DFT results

Crystal; Space group; System; Theory; Remark; Result
glassy O-Al-Hf (25 at.% Al and 12.5 at.% Hf, balance O); -; Ce-on-Al substitution, mean across sites; HSE; "this method failed its lab check; a learned potential made the glass"; "donor level (0/+1) above Ev 2.94 eV; donor level (0/+1) below Ec 2.79 eV"
beta-N4Si3; P63/m, no. 176; Pt-on-Si substitution; r2SCAN with HSE06 band edges; -; "double acceptor level (-2/-1) above Ev 3.40 eV; double acceptor level (-2/-1) below Ec 2.37 eV; triple acceptor level (-3/-2) above Ev 3.61 eV; triple acceptor level (-3/-2) below Ec 2.16 eV; transition level (-4/-3) above Ev 4.37 eV; transition level (-4/-3) below Ec 1.40 eV"
Os2Si3; Pbcn, no. 60; Sb-on-Si substitution, 8d: 0.13, 0.4, 0.4; r2SCAN with HSE06 band edges; -; "donor level (0/+1) above Ev 1.42 eV; donor level (0/+1) below Ec 0.00 eV"
Al2As3Ga; Cc, no. 9; As antisite on the Al site, 4a (0.5, 0.08, 0.5); r2SCAN with HSE06 band edges; -; "double donor level (+1/+2) above Ev 0.61 eV; double donor level (+1/+2) below Ec 1.47 eV; donor level (0/+1) above Ev 1.05 eV; donor level (0/+1) below Ec 1.03 eV; acceptor level (-1/0) above Ev 2.00 eV; acceptor level (-1/0) below Ec 0.07 eV"
rutile O2Sn; -; Al–vacancy complex (Al_Sn–Va_O); HSE; at or just beyond a band edge in HSE06; "donor level (0/+1) above Ev 2.90 eV; donor level (0/+1) below Ec -0.06 eV"
ordered In0.5Al0.5As; R3m, no. 160; interstitial As; HSE; -; "donor level (0/+1) above Ev 0.56 eV; donor level (0/+1) below Ec 0.82 eV; acceptor level (-1/0) above Ev 0.75 eV; acceptor level (-1/0) below Ec 0.63 eV"
spinel CdSc2Se4; -; vacant Cd site; HSE; -; "transition level (-2/+2) above Ev 0.37 eV; transition level (-2/+2) below Ec 0.99 eV"
NASICON-type NaO12P3Sn2; R-3c, no. 167; interstitial Sn; HSE; -; "transition level (+2/+4) above Ev 0.51 eV; transition level (+2/+4) below Ec 4.85 eV; transition level (-2/0) above Ev 4.53 eV; transition level (-2/0) below Ec 0.83 eV"
β-Ga2O3; C2/m; Be on Ga's site next to F on O's site; PBE0; -; donor level (0/+1) above Ev 0.85 eV
B20 GeRu; -; In-on-Ge substitution; DD-RSH-CAM; -; "acceptor level (-1/0) above Ev 0.00 eV; acceptor level (-1/0) below Ec 0.35 eV"
corundum (Al2O3); -; C–Hf complex (C_Al–Hf_Al); HSE; "C_Al–Hf_Al(-3) has rearranged away from the named sites; the host may rearrange around C_Al–Hf_Al(-3); C_Al–Hf_Al(-4) can rearrange into a lower defect; C_Al–Hf_Al(-4) has rearranged away from the named sites; the host may rearrange around C_Al–Hf_Al(-4); C_Al–Hf_Al(-4) may not be converged"; "transition level (-4/-3) above Ev 6.38 eV; transition level (-4/-3) below Ec 1.72 eV"
Ba2MgBi2; Cmc21; Al on Mg's site; HSE; -; "donor level (0/+1) above Ev 0.95 eV; donor level (0/+1) below Ec 0.00 eV"
FeOCl-type INTi; -; O-on-N substitution; HSE; -; "donor level (0/+1) above Ev 0.55 eV; donor level (0/+1) below Ec 0.00 eV"
GaPoBr; P21/c; interstitial Br; r2SCAN+rVV10 with HSE06 band edges; -; "donor level (0/+1) above Ev 0.97 eV; donor level (0/+1) below Ec 1.23 eV; acceptor level (-1/0) above Ev 0.99 eV; acceptor level (-1/0) below Ec 1.20 eV"
ReO3-type F3Sc; -; Ce-on-Sc substitution; HSE; -; "donor level (0/+1) above Ev 4.52 eV; donor level (0/+1) below Ec 4.28 eV"
T-O4TaY; I41/a, no. 88; N-on-O substitution; HSE; further charges may be stable; "triple donor level (+2/+3) above Ev 1.16 eV; triple donor level (+2/+3) below Ec 4.90 eV; double donor level (+1/+2) above Ev 1.97 eV; double donor level (+1/+2) below Ec 4.08 eV; transition level (-1/+1) above Ev 1.99 eV; transition level (-1/+1) below Ec 4.07 eV"
1T-HfSe2; -; Li interstitial; r2SCAN+rVV10 with HSE06 band edges; -; "donor level (0/+1) above Ev 1.14 eV; donor level (0/+1) below Ec 0.01 eV"
CuGaMg2S4; I-42m, no. 121; N-on-S substitution; r2SCAN with HSE06 band edges; further charges may be stable; "acceptor level (-1/0) above Ev 1.04 eV; acceptor level (-1/0) below Ec 1.92 eV"
Si-I; -; In–O complex (In_Si–O_i); HSE; -; "donor level (0/+1) above Ev 0.11 eV; donor level (0/+1) below Ec 1.03 eV; acceptor level (-1/0) above Ev 0.35 eV; acceptor level (-1/0) below Ec 0.80 eV"
Ba2VN3; Cmce; La on Ba's site, site 8f at 0 0.14 0.58; r2SCAN with HSE06 band edges; further charges may be stable; "donor level (0/+1) above Ev 2.38 eV; donor level (0/+1) below Ec 0.02 eV"
AgS2Sc; P-3m1, no. 164; N-on-S substitution; r2SCAN with HSE06 band edges; -; "acceptor level (-1/0) above Ev 0.01 eV; acceptor level (-1/0) below Ec 1.92 eV"
Ca7Ge3H3Li; Pnma, no. 62; vacant H site, on the 4c site with fractional coordinates (0.25, 0.25, 0.04); r2SCAN with HSE06 band edges; -; "donor level (0/+1) above Ev 0.46 eV; donor level (0/+1) below Ec 0.78 eV; acceptor level (-1/0) above Ev 1.19 eV; acceptor level (-1/0) below Ec 0.05 eV"
CuNbO3; P21/c, no. 14; interstitial Cu; DD-RSH-CAM; -; "double donor level (+1/+2) above Ev 2.03 eV; double donor level (+1/+2) below Ec 0.34 eV; donor level (0/+1) above Ev 2.37 eV; donor level (0/+1) below Ec 0.00 eV"
AuLaSSe2Sr; Cmcm, no. 63; vacant S site; r2SCAN+rVV10 with HSE06 band edges; further charges may be stable; "transition level (0/+2) above Ev 0.40 eV; transition level (0/+2) below Ec 1.69 eV; transition level (-2/0) above Ev 1.81 eV; transition level (-2/0) below Ec 0.28 eV"
cubic AlN; F-43m, no. 216; interstitial N; r2SCAN with HSE06 band edges; further charges may be stable; "double donor level (+1/+2) above Ev 0.70 eV; double donor level (+1/+2) below Ec 3.86 eV; donor level (0/+1) above Ev 2.44 eV; donor level (0/+1) below Ec 2.11 eV; acceptor level (-1/0) above Ev 3.18 eV"
Cu2HgSSiTe3; Cm, no. 8; N-on-S substitution; HSE; -; "acceptor level (-1/0) above Ev 0.02 eV; acceptor level (-1/0) below Ec 0.77 eV"
monoclinic AgS2Sb; C2/c, no. 15; vacant S site, site (0.14, 0.15, 0.7), multiplicity 8, Wyckoff letter f; r2SCAN with HSE06 band edges; further charges may be stable; "transition level (0/+2) above Ev 0.72 eV; transition level (0/+2) below Ec 1.40 eV"
LaOPZn; P4/nmm, no. 129; H interstitial; r2SCAN with HSE06 band edges; -; "transition level (-1/+1) above Ev 1.29 eV; transition level (-1/+1) below Ec 0.14 eV"
SrGaTaO5; C2/c; Ga vacancy; HSE; further charges may be stable; "triple donor level (+2/+3) above Ev 1.57 eV; triple donor level (+2/+3) below Ec 3.65 eV; transition level (0/+2) above Ev 1.81 eV; transition level (0/+2) below Ec 3.41 eV; transition level (-3/0) above Ev 1.87 eV; transition level (-3/0) below Ec 3.36 eV"
Al4CO4; Cmc21, no. 36; vacant O site, 4a (0, 0.2, 0.84); DD-RSH-CAM; -; "double donor level (+1/+2) above Ev 2.98 eV; double donor level (+1/+2) below Ec 3.73 eV; donor level (0/+1) above Ev 3.26 eV; donor level (0/+1) below Ec 3.46 eV; acceptor level (-1/0) above Ev 6.23 eV; acceptor level (-1/0) below Ec 0.49 eV"
fluorite CaF2; -; Na–O complex (Na_Ca–O_F); PBE0; "the host may rearrange around Na_Ca–O_F(+1); the host may rearrange around Na_Ca–O_F(0)"; donor level (0/+1) above Ev 2.17 eV
ordered Cd0.2Zn0.8Se0.8S0.2; Imm2, no. 44; vacant Cd site; DD-RSH-CAM; further charges may be stable; "transition level (0/+2) above Ev 0.75 eV; transition level (0/+2) below Ec 2.16 eV; transition level (-2/0) above Ev 1.12 eV; transition level (-2/0) below Ec 1.79 eV"